Calculated properties

compound  space group  case  method  remark  result
non-crystalline Si36.36N18.18O45.45 (at.%)  -  interstitial Ni atom, average over sites  HSE06  this method missed its lab check in oxides; a learned potential made the glass; HSE06 spreads holes too much in silica  vertical (Franck–Condon) +2 → +1 transition level above the VBM 1.93 eV; +2 → +1 charge transition level below the conduction band bottom, atoms fixed in the relaxed structure of charge state +2 3.53 eV; vertical (Franck–Condon) 0 → +1 transition level above the VBM 1.23 eV; 0 → +1 charge transition level below the conduction band bottom, atoms fixed in the relaxed structure of charge state 0 4.22 eV
Cs2SiAs2  Ibam  -  r2SCAN + SOC  -  electronic band gap at the r2SCAN+SOC level 1.43 eV
Chevrel phase TmMo6Se8  -  (11-20) facet, outermost layer Se, subsurface Se and Mo  r²SCAN  -  direction-averaged surface stress (tensile positive) 1.2 N/m
LuTa2Ru3  P4/mmm  -  LAK  -  mean atomic volume 17.2 Å3/atom